Simulation summary

BLYP run on CsInBiH [P3m1, trigonal], (0001) biaxial strain, ε = +1% finished: energy difference ΔE with respect to the unstrained lattice = 0.946 meV/atom, mean in-plane normal stress in the tension-positive convention = 0.402 GPa
r²SCAN+U run on spinel MnRh₂O₄ finished: root-mean-square displacement of Mn along one axis at 0 K = 0.042 angstrom, root-mean-square displacement of Rh along one axis at 0 K = 0.029 angstrom, root-mean-square displacement of O along one axis at 0 K = 0.050 angstrom
r²SCAN+rVV10 shifted to the HSE06 gap run on C₁₄H₁₂CuN₂O₈S₂ [P-1, triclinic] finished: E_onset (direct absorption, α = 1/μm) = 4.47 eV, computed energy difference ΔE (absorption onset minus band gap) = 0.67 eV, E_onset (direct absorption, α = 10/μm) = 5.54 eV, α_direct at λ = 589 nm = 0.00 per μm, theoretical maximum power conversion efficiency of a 0.5 μm thick solar cell from direct absorption = 0.0 %
r2SCAN meta-GGA run on ordered LaMg₀.₅Zn₁.₅Pt [Cm, monoclinic] finished: volume per atom = 21 Å³/atom
r2SCAN meta-GGA run on Zr₄CO [Pnc2, orthorhombic] finished: C11 = 308 GPa, C12 = 87.6 GPa, C13 = 97.5 GPa, C22 = 272 GPa, C23 = 109 GPa, C33 = 283 GPa
r²SCAN+rVV10 shifted to the HSE06 gap run on Ruddlesden–Popper Cs₃Cd₂Cl₇ finished: long-wavelength refractive index = 1.74, clamped-ion dielectric permittivity ε(∞) = 3.01, optical constant n at 589 nm = 1.76, zero-frequency electronic birefringence Δn(0) = 0.005, refractive-index anisotropy at 589 nm = 0.005, Abbe coefficient = 36
r2SCAN meta-GGA run on HfNiCu₄ [F-43m, cubic] finished: wavelength of the reflectance dip = 460 nm, reflectance R(λ_dip) = 37 %
r²SCAN with HSE06 band edges run on ordered Mg₀.₅Hg₀.₂₅Zn₀.₂₅S [I-42m, tetragonal], substitutional Li impurity at the Hg site (Li_Hg) (remark: further charges may be stable) finished: acceptor ionization energy (0/1-) = 0.63 eV, (0/1-) level's depth below the conduction band minimum = 2.16 eV
SevenNet-l3i5 (machine-learned potential) run on PbSO3 [P21/m], +2.4% shear strain between [010] and [100] finished: energy difference ΔE with respect to the unstrained lattice = 0.169 meV/atom, shear stress τ = 0.182 GPa
r²SCAN+U run on LaUO2Cl2 [P4mm] finished: density of states effective mass for electrons = 1.4 m_0, effective density of states in the conduction band at room temperature = 4.2e+19 cm⁻³, CB1–CB2 separation within the CBM spin channel = 0.68 eV, m_h* = 13 m_0, m_h* (DOS) = 12 m_0, VB effective density of states at room temperature = 1.1e+21 cm⁻³
r²SCAN+rVV10 run on smirnite (Bi₂O₂(TeO₃)) finished: maximum phonon frequency = 767 cm^-1, highest LO phonon frequency at Γ = 767 cm^-1, arithmetic mean of the phonon frequencies = 280 cm^-1, Θ_D from the first moment of the phonon DOS = 538 K, widest gap in the phonon density of states = 30 cm^-1, ZPE = 52.1 meV/atom
r²SCAN with HSE06 band edges run on Cu₂HgGeSeS₃ [Cm, monoclinic], S-site vacancy (V_S), lattice site 2a (0.89 0 0.75), growth environment most favourable for its incorporation finished: defect formation energy of the 0 charge state for E_F at the valence band edge = 0.79 eV, defect formation energy of the -1 charge state for E_F at the valence band edge = 1.85 eV, defect formation energy of the -2 charge state for E_F at the valence band edge = 3.11 eV
r2SCAN meta-GGA run on YWN₃ [Iba2, orthorhombic] finished: magnetic moment = 0.0 Bohr magnetons per atom
r²SCAN shifted to the HSE06 gap run on NpSeF [P-6m2, hexagonal] finished: long-wavelength refractive index = 2.56, clamped-ion dielectric permittivity ε(∞) = 6.55, optical constant n at 589 nm = 2.56, zero-frequency electronic birefringence Δn(0) = 0.346, refractive-index anisotropy at 589 nm = 0.149, E_onset (direct absorption, α = 1/μm) = 1.44 eV
r²SCAN+U run on CoFeGe₂O₆ [C2/c, monoclinic] finished: c-axis hole mass m_h,c = 5.2 m_0
r²SCAN+SOC run on Ag₂CuSbSe₄ [I-42m, tetragonal], electron carriers (remark: The undoped crystal's own electrons and holes change the coefficient by 10 μV/K or more up to 10²⁰ per cm³ at 300 K, up to 10²⁰ at 600 K and up to 10²¹ at 900 K, and the second set's often at heavier doping and lower temperature too. Those values, of which some even have their sign reversed, hang on the overlap, and on giving electrons and holes the same relaxation time. r2SCAN can close a real gap) finished: thermoelectric power (TEP) at 600 K with doping of 1e+18 per cubic centimetre = 15 uV/K, thermoelectric power (TEP) at 600 K with doping of 1e+19 per cubic centimetre = 14 uV/K, thermoelectric power (TEP) at 600 K with doping of 1e+20 per cubic centimetre = 1 uV/K, thermoelectric power (TEP) at 600 K with doping of 1e+21 per cubic centimetre = -60 uV/K